With DFT-r2SCAN, we obtain for La2Ir7Al12 (space group P-6) an absorption of a small sphere in water (400 to 700 nm) of 13 μm²/μm³ and an absorption of a small sphere in water (700 to 1350 nm) of 4.1 μm²/μm³.
Calculations on Rh3Zn5 (space group I4/mmm) with DFT-r2SCAN yield an absorption of a small sphere in water (400 to 700 nm) of 21 μm²/μm³ and an absorption of a small sphere in water (700 to 1350 nm) of 5.4 μm²/μm³.
With DFT-r2SCAN, we obtain for Sr3In4Ga2 (space group C2/m) an absorption of a small sphere in water (400 to 700 nm) of 14 μm²/μm³ and an absorption of a small sphere in water (700 to 1350 nm) of 4.4 μm²/μm³.
Calculations on Fe2Co4GaSi (space group R-3m) with DFT-r2SCAN yield an absorption of a small sphere in water (400 to 700 nm) of 13 μm²/μm³ and an absorption of a small sphere in water (700 to 1350 nm) of 7.4 μm²/μm³.
Calculations on TiTeSe (space group P2/m) with r2SCAN+rVV10 yield an absorption of a small sphere in water (400 to 700 nm) of 14 μm²/μm³ and an absorption of a small sphere in water (700 to 1350 nm) of 6.0 μm²/μm³.
With DFT-r2SCAN, we obtain for SrY3Fe (space group Pm-3m) an absorption of a small sphere in water (400 to 700 nm) of 21 μm²/μm³ and an absorption of a small sphere in water (700 to 1350 nm) of 6.3 μm²/μm³.
With DFT-r2SCAN, we obtain for Ca2Pt (space group Fm-3m) an absorption of a small sphere in water (400 to 700 nm) of 43 μm²/μm³ and an absorption of a small sphere in water (700 to 1350 nm) of 4.8 μm²/μm³.
With DFT-r2SCAN, we obtain for La2Ir3Al9 (space group Cmcm) an absorption of a small sphere in water (400 to 700 nm) of 9.1 μm²/μm³ and an absorption of a small sphere in water (700 to 1350 nm) of 5.1 μm²/μm³.
Calculations on Sr3CaAu4 (space group Im-3m) with DFT-r2SCAN yield an absorption of a small sphere in water (400 to 700 nm) of 36 μm²/μm³ and an absorption of a small sphere in water (700 to 1350 nm) of 8.6 μm²/μm³.
With DFT-r2SCAN, we obtain for SrPdAsO6 (space group P312) an absorption of a small sphere in water (400 to 700 nm) of 4.2 μm²/μm³ and an absorption of a small sphere in water (700 to 1350 nm) of 8.1 μm²/μm³.
With DFT-r2SCAN, we obtain for YAg5 (space group C2/m) an absorption of a small sphere in water (400 to 700 nm) of 30 μm²/μm³ and an absorption of a small sphere in water (700 to 1350 nm) of 5.0 μm²/μm³.
Calculations on YScSi2 (space group Amm2) with DFT-r2SCAN yield an absorption of a small sphere in water (400 to 700 nm) of 12 μm²/μm³ and an absorption of a small sphere in water (700 to 1350 nm) of 7.4 μm²/μm³.